We ran DFT (PBEsol) on Sb1 Tm1 Zr1 (space group I4/mmm) and found that its conventional cell volume (12 atoms) is 297.4 Å³.
We ran DFT (r2SCAN) on Ge1 Hg2 P4 Pb1 (space group I-4) and found that its conventional cell volume (16 atoms) is 394.4 Å³ and its volume per atom is 24.65 Å³.
When SrSc2TiO6 (space group R32) is calculated with AM05, the cell volume V (hexagonal axes) is 377.1 Å³ and the number of atoms in the cell is 30.
When Rb1 Te4 Y1 (space group P4/nbm) is calculated with r²SCAN+rVV10, the unit cell volume (12 atoms) is 422.4 Å³ and the volume per atom is 35.20 Å³.
When Mg7 Si4 Zn1 (space group P-43m) is calculated with DFT (r2SCAN), the volume of the unit cell is 247.2 Å³ and the number of formula units Z is 1.
We ran DFT (PBEsol) on Al1 Ga2 Hf1 (space group I4/mmm) and found that its cell volume is 132.1 Å³ and its number of atoms in the cell is 8.
We ran AM05 on Se2 Sn1 Ta1 (space group P6$_3$/mmc) and found that its cell volume V is 182.9 Å³, its number of formula units Z is 2 and its volume per atom is 22.86 Å³.
We ran PET-OMat-S+D3(BJ) (machine-learned potential) on SiS2 (space group P3121) and found that its volume of the unit cell (Z = 3) is 186.9 Å³.
When Ni3 Sn2 Y1 (space group P-62m) is calculated with DFT (r2SCAN), the cell volume V (Z = 3) is 310.7 Å³.
We ran DFT (PBEsol) on Bi4 Mg1 O8 (space group P-1) and found that its unit cell volume (13 atoms) is 196.5 Å³.
We ran DFT (LDA) on Mg2 Si1 Sn1 Sr1 (space group I4mm) and found that its volume of the conventional unit cell is 240.8 Å³ and its number of atoms in the cell is 10.
When Au2 Cs1 K1 S4 (space group P4/m) is calculated with DFT (r2SCAN), the conventional cell volume is 217.3 Å³ and the number of formula units Z is 1.